Compound & Symmetry & System & Theory & Remark & Result \\
\hline
Hg$_{2}$TlF & Pmmn & - & DFT-r2SCAN & - & r2SCAN band gap without spin-orbit coupling 0.30 eV \\
Pr$_{3}$AsS$_{5}$Cl$_{2}$(010) & Cc & a half-occupied layer of S termination above 2 Cl, As, 3 Pr, a half-occupied layer of S and 3 S, from the bulk band edges & DFT-r2SCAN & 4f levels left out & VBM depth below vacuum 5.88 eV \\
Ti$_{4}$Si$_{2}$CN & P$\bar{3}$m1 & neutral N-on-C antisite (NC), periodic cell with 32 atoms & r²SCAN+D3(BJ) & - & electronic density of states near the Fermi level (within about 0.4 eV) 0.383 states/eV per atom \\
lithium superoxide (LiO$_{2}$) & Immm & - & DFT-PBEsol & - & intrinsic resistivity at 300 K 53.2 μΩ-cm \\
ordered Mg$_{0.125}$Zn$_{0.875}$O & P3m1 & Zn-on-Mg antisite (ZnMg), growth conditions most conducive to defect formation & r²SCAN with HSE06 band edges & - & E$_{form}$ at the VBM (q = 0) -0.10 eV \\
KSe & P63/mmc & - & DFT-PBEsol & - & formation energy from the elements -0.92 eV per atom \\
neptunium triiodide (NpI$_{3}$) & Cmcm & - & r²SCAN+rVV10 & - & electron effective mass m$_{e}$* along the a direction 9.4 m₀; m$_{e}$* along b 18 m₀ \\
UDy2Rb2S6 & No. 12 & - & r²SCAN+rVV10 shifted to the HSE06 gap & - & long-wavelength index of refraction 2.05; high-frequency dielectric constant 4.21; real refractive index (589 nm) 2.12; birefringence Δn at long wavelengths 0.145; Δn(589 nm) 0.177; photon energy at which the direct absorption coefficient reaches 1 μm⁻¹ 2.79 eV \\